Calculated properties

r2SCAN meta-GGA predicts that CoIr5 [Cmmm] has a resistivity × MFP, worst axis of 10.0 ×10⁻¹⁶ Ω m².
HSE06+D3(BJ) predicts that an arsenic-on-niobium substitution (site 1 of 2) in NbSe<sub>2</sub> [P6<sub>3</sub>/mmc, No. 194] (1 in 12) (remark: doubtful: it includes the strain energy of another functional's geometry) has an energy of substitution of 3.57 eV.
r2SCAN+rVV10 gives C<sub>10</sub>H<sub>17</sub>N<sub>5</sub>O<sub>5</sub> [P2<sub>1</sub>, No. 4] an effective hole mass parallel to b of 1.2 mₑ.
r2SCAN meta-GGA gives an arsenic-on-silicon substitution (site 2 of 2) in BaSi<sub>2</sub> [R-3m, No. 166] (1 in 16) an energy of substitution of -0.21 eV.
HSE06 hybrid DFT predicts that GeSi<sub>4</sub>C<sub>2</sub> [R3m, No. 160] has an atomic volume of 14.3 Å3/atom.
r2SCAN meta-GGA gives SrPtSeO6 [P312] a shear modulus of elasticity of 52.2 GPa, a Young's modulus E of 136 GPa, a ν of 0.31, a density ρ of 6.35 g/cc, a bulk modulus of elasticity of 107 GPa and an A^U of 0.87.
r2SCAN with HSE06 band edges gives a fluorine monovacancy in KSbF<sub>6</sub> [Ia-3, No. 206] (in the growth that favours it most) (remark: By its imaginary polar vibration the perfect crystal would distort at 0 K, and these numbers are for the undistorted form) an energy of formation for net charge +1 with the electron chemical potential at the VBM of -3.29 eV, an energy of formation for net charge 0 with the electron chemical potential at the VBM of 1.28 eV and an energy of formation for net charge -1 with the electron chemical potential at the VBM of 6.88 eV.
r2SCAN+rVV10 predicts that BaSn3S4 [Pm] has a formation energy of -0.99 eV/atom.
r2SCAN meta-GGA gives V<sub>6</sub>Mo<sub>5</sub>Fe [Immm, No. 71] a T<sub>ord</sub> (mean field) of 392 K.
r2SCAN+rVV10 with HSE06 band edges gives MoTe<sub>2</sub> monolayer in contact with W (110) (remark: this method failed a lab check: a barrier's change between two contacts, against spectra) an n-type Schottky barrier height of 0.666 eV and a p-type Schottky barrier height of 0.71 eV.
r2SCAN meta-GGA gives CaSi deposited on GaSb (100) an interfacial energy σ of -0.245 J m-2.
HSE06 hybrid DFT gives Ba2HgIn [Immm] an atomic volume of 38.2 Å3/atom.